## germanium-arsenic-sulfur glass (18 at.% Ge, 32 at.% As and 50 at.% S)
r²SCAN+rVV10 results
remark: a learned potential made the glass
vibrational contribution to the entropy at room temperature: 3.96 k_B per atom
zero-point energy: 38.2 meV per atom

## tetragonal Mg$_5$NiCu$_4$ (space group P4/mmm)
r2SCAN results
energy above the hull (EAH): 58 meV per atom
cohesive energy (E$_{coh}$): 2.94 eV atom⁻¹
density of states at the Fermi level: 0.35 per eV per atom
band-structure Sommerfeld coefficient γ$_{band}$: 8.2 mJ/(mol K²)
theoretical density: 4.84 g/cm^3

## cubic strontium fluoride (SrF2)
r2SCAN results
average linear thermal expansion coefficient at room temperature: 16.31 10⁻⁶/K
thermodynamic Grüneisen parameter γ$_{th}$ at room temperature: 1.601
heat capacity at constant pressure (300 K): 69.24 J/(mol K)
S(298.15 K): 80.19 J/(mol K)
observed: linear thermal expansion coefficient = 18.4 10⁻⁶/K (fluorite, 300 K), Grüneisen parameter = 1.62 (CaF2 structure, thermodynamic), heat capacity = 69.9 J/(mol K) (polycrystal, cast), standard entropy = 82.1 J/(mol K) (298 K)

## monoclinic ordered FeSb$_{1.5}$As$_{0.5}$ (space group Pm)
r2SCAN results
energy above the hull (EAH): 90 meV per atom
cohesive energy (E$_{coh}$): 3.25 eV atom⁻¹
density of states at the Fermi level: 0.29 per eV per atom
band-structure Sommerfeld coefficient γ$_{band}$: 2.01 mJ/(mol K²)
theoretical density: 7.69 g/cm^3
formation enthalpy with spin-orbit coupling: 0.053 eV atom⁻¹

## monoclinic Sc$_7$Mg$_5$ (space group Cm)
r2SCAN results
energy above the hull (EAH): 37 meV per atom
cohesive energy (E$_{coh}$): 3.06 eV atom⁻¹
density of states at the Fermi level: 0.75 per eV per atom
band-structure Sommerfeld coefficient γ$_{band}$: 21.2 mJ/(mol K²)
theoretical density: 2.51 g/cm^3

## cubic FrYbCl$_3$ (space group Pm$\bar{3}$m)
r²SCAN+rVV10 results
phonon entropy at 50 K: 53.5 J/(mol K)
phonon entropy at 100 K: 113.0 J/(mol K)
phonon entropy at 200 K: 188.5 J/(mol K)
phonon entropy at 298 K: 235.5 J/(mol K)
phonon entropy at 600 K: 321.5 J/(mol K)
phonon entropy at 1000 K: 384.5 J/(mol K)

## ZrWCoSi2 (space group I-4m2), +3% biaxial strain in the (001) plane, other dimensions held
PBEsol+DMFT results
γ: 22.080 mJ/(mol K²)

## tetragonal Co$_2$RuZnN (space group P4/mmm)
r2SCAN results
energy above the hull (EAH): 48 meV per atom
cohesive energy (E$_{coh}$): 4.40 eV atom⁻¹
density of states at the Fermi level: 0.45 per eV per atom
band-structure Sommerfeld coefficient γ$_{band}$: 5.30 mJ/(mol K²)
theoretical density: 8.93 g/cm^3

## triclinic ordered Ga$_{1.75}$Al$_{0.25}$O$_3$ (space group P$\bar{1}$)
r2SCAN results
phonon entropy at 50 K: 3.0 J/(mol K)
phonon entropy at 100 K: 16.0 J/(mol K)
phonon entropy at 200 K: 49.5 J/(mol K)
phonon entropy at 298 K: 81.0 J/(mol K)
phonon entropy at 600 K: 153.5 J/(mol K)
phonon entropy at 1000 K: 213.5 J/(mol K)

## RbHf2N3 (space group I4/mmm)
r²SCAN, harmonic results
upper-to-lower edge frequency ratio of the lowest phonon band gap (r2SCAN, 1 if no gap): 1.04
r2SCAN ZPE: 59.3 meV per atom
r²SCAN-calculated S$_{vib}$ at 298 K: 140.4 J/(mol K)

## Rh2AgB (space group R-3m)
r2SCAN results
energy above the hull (EAH): 87 meV per atom
cohesive energy (E$_{coh}$): 5.13 eV atom⁻¹
density of states at the Fermi level: 0.49 per eV per atom
band-structure Sommerfeld coefficient γ$_{band}$: 4.60 mJ/(mol K²)
theoretical density: 10.35 g/cm^3

## LaSc2Cu9 (space group P63/mmc)
r2SCAN results
energy above the hull (EAH): 33 meV per atom
cohesive energy (E$_{coh}$): 4.10 eV atom⁻¹
density of states at the Fermi level: 0.70 per eV per atom
band-structure Sommerfeld coefficient γ$_{band}$: 19.9 mJ/(mol K²)
theoretical density: 7.33 g/cm^3

## tetragonal FeNi$_6$Pt (space group P4/mmm)
r2SCAN results
energy above the hull (EAH): 37 meV per atom
cohesive energy (E$_{coh}$): 4.87 eV atom⁻¹
density of states at the Fermi level: 1.01 per eV per atom
band-structure Sommerfeld coefficient γ$_{band}$: 19.12 mJ/(mol K²)
theoretical density: 11 g/cm^3
formation enthalpy with spin-orbit coupling: -0.084 eV atom⁻¹

## LaTiAs2 (space group Pbcm)
PET-OMat, harmonic, on a structure that the potential relaxed and DFT didn't results
upper-to-lower edge frequency ratio of the lowest phonon band gap (machine-learning potential, 1 if no gap): 1
zero-point vibrational energy (ZPVE) from a machine-learning interatomic potential: 27.8 meV per atom
vibrational entropy at 298 K by a learned potential: 144.8 J/(mol K)

## hexagonal VSe$_2$ (vanadium diselenide) (space group P6$_3$/mmc), in the VS$_2$ lattice
PBEsol+DMFT results
γ: 13.191 mJ/(mol K²)

## trigonal Rb$_2$NbF$_6$ (space group P$\bar{3}$m1)
r2SCAN results
phonon entropy at 50 K: 45.9 J/(mol K)
phonon entropy at 100 K: 117.0 J/(mol K)
phonon entropy at 200 K: 225.0 J/(mol K)
phonon entropy at 298 K: 300.6 J/(mol K)
phonon entropy at 600 K: 447.3 J/(mol K)
phonon entropy at 1000 K: 559.8 J/(mol K)

## cubic Bi$_4$Pd$_6$O$_{19}$ (space group I23)
r2SCAN results
energy above the hull (EAH): 78 meV per atom
cohesive energy (E$_{coh}$): 3.73 eV atom⁻¹
density of states at the Fermi level: 0.49 per eV per atom
band-structure Sommerfeld coefficient γ$_{band}$: 33.3 mJ/(mol K²)
theoretical density: 8.44 g/cm^3
formation enthalpy with spin-orbit coupling: -0.641 eV atom⁻¹

## orthorhombic La$_4$CuAu$_3$ (space group Pmm2)
r2SCAN results
energy above the hull (EAH): 11 meV per atom
cohesive energy (E$_{coh}$): 4.44 eV atom⁻¹
density of states at the Fermi level: 0.64 per eV per atom
band-structure Sommerfeld coefficient γ$_{band}$: 12.08 mJ/(mol K²)
theoretical density: 9.24 g/cm^3
formation enthalpy with spin-orbit coupling: -0.730 eV atom⁻¹

## orthorhombic Nb$_2$Pd (space group Fmmm)
r2SCAN results
energy above the hull (EAH): 0.0 meV per atom
cohesive energy (E$_{coh}$): 5.90 eV atom⁻¹
density of states at the Fermi level: 0.66 per eV per atom
band-structure Sommerfeld coefficient γ$_{band}$: 4.68 mJ/(mol K²)
theoretical density: 9.64 g/cm^3

## orthorhombic CeNb$_2$VO$_8$ (space group Cmmm)
r²SCAN+U results
energy above the hull (EAH): 148 meV per atom
density of states at the Fermi level: 0.54 per eV per atom
band-structure Sommerfeld coefficient γ$_{band}$: 15.4 mJ/(mol K²)
theoretical density: 5.58 g/cm^3

## orthorhombic YPdP (space group Pnma)
r2SCAN results
energy above the hull (EAH): 8 meV per atom
cohesive energy (E$_{coh}$): 5.25 eV atom⁻¹
density of states at the Fermi level: 0.03 per eV per atom
band-structure Sommerfeld coefficient γ$_{band}$: 0.18 mJ/(mol K²)
theoretical density: 6.98 g/cm^3

## orthorhombic ordered Mg$_{0.8}$Zn$_{0.2}$Se (space group Cmc2$_1$)
r²SCAN, quasi-harmonic to first order, at constant pressure, with the electrons' part, if any results
r2SCAN isobaric heat capacity at room temperature: 46.4 J/(mol K)

## monoclinic FePd$_4$Cu$_3$ (space group C2/m)
r2SCAN results
energy above the hull (EAH): 96 meV per atom
cohesive energy (E$_{coh}$): 4.16 eV atom⁻¹
density of states at the Fermi level: 0.45 per eV per atom
band-structure Sommerfeld coefficient γ$_{band}$: 8.56 mJ/(mol K²)
theoretical density: 10.31 g/cm^3

## monoclinic ScTiFeSi$_2$ (space group C2/m)
r2SCAN results
energy above the hull (EAH): 93 meV per atom
cohesive energy (E$_{coh}$): 5.19 eV atom⁻¹
density of states at the Fermi level: 0.66 per eV per atom
band-structure Sommerfeld coefficient γ$_{band}$: 7.75 mJ/(mol K²)
theoretical density: 4.51 g/cm^3